Computed values

We ran r2SCAN meta-GGA on Au4MgY (C2/m) and found that its reflectance trough wavelength is 720 nm and its reflectance R(λ_dip) is 55 %. We ran r2SCAN meta-GGA on Ta2Fe (I4/mmm) and found that its reflectance trough wavelength is 480 nm and its reflectance R(λ_dip) is 55 %. We ran r2SCAN+rVV10 on Ag3Te2Cl2 (C2/m) and found that its reflectance trough wavelength is 550 nm and its reflectance R(λ_dip) is 18 %. When Cu3Te2S (Cmcm) is calculated with r2SCAN meta-GGA, the reflectance trough wavelength is 440 nm and the reflectance R(λ_dip) is 24 %. When Sc3BiTe2 (I4/mmm) is calculated with r2SCAN+rVV10, the reflectance trough wavelength is 540 nm and the reflectance R(λ_dip) is 30 %. We ran r2SCAN meta-GGA on Ga2IrSc2 (P4/mbm) and found that its reflectance trough wavelength is 600 nm and its reflectance R(λ_dip) is 45 %. We ran r2SCAN meta-GGA on V4SiC2P (P-6m2) and found that its reflectance trough wavelength is 410 nm and its reflectance R(λ_dip) is 42 %. When half-Heusler SnInLi (F-43m) is calculated with r2SCAN meta-GGA, the reflectance trough wavelength is 620 nm and the reflectance R(λ_dip) is 49 %. When Ti3V2Mo3 (Immm) is calculated with r2SCAN meta-GGA, the reflectance trough wavelength is 390 nm and the reflectance R(λ_dip) is 50 %. We ran r2SCAN meta-GGA on Zn6Ag2Cu (Cmmm) and found that its reflectance trough wavelength is 520 nm and its reflectance R(λ_dip) is 66 %. When SnNb4GeB2 (P-6m2) is calculated with r2SCAN meta-GGA, the reflectance trough wavelength is 610 nm and the reflectance R(λ_dip) is 44 %. When Pd2IrPa (P4/mmm) is calculated with r2SCAN meta-GGA, the reflectance trough wavelength is 430 nm and the reflectance R(λ_dip) is 49 %. We ran r2SCAN+rVV10 on Bi2SnIn (Fm-3m) and found that its reflectance trough wavelength is 550 nm and its reflectance R(λ_dip) is 70 %. We ran r2SCAN meta-GGA on ZnNi3Sr2As4 (P-4m2) and found that its reflectance trough wavelength is 570 nm and its reflectance R(λ_dip) is 28 %. When Au4MgCa2Ba (R-3m) is calculated with r2SCAN meta-GGA, the reflectance trough wavelength is 470 nm and the reflectance R(λ_dip) is 43 %. When Ga6IrRh5 (Immm) is calculated with r2SCAN meta-GGA, the reflectance trough wavelength is 650 nm and the reflectance R(λ_dip) is 43 %. When Al2Ru3Mn (Cmmm) is calculated with r2SCAN meta-GGA, the reflectance trough wavelength is 520 nm and the reflectance R(λ_dip) is 44 %. We ran r2SCAN meta-GGA on Ag2CaGe2 (P4/nmm) and found that its reflectance trough wavelength is 500 nm and its reflectance R(λ_dip) is 37 %.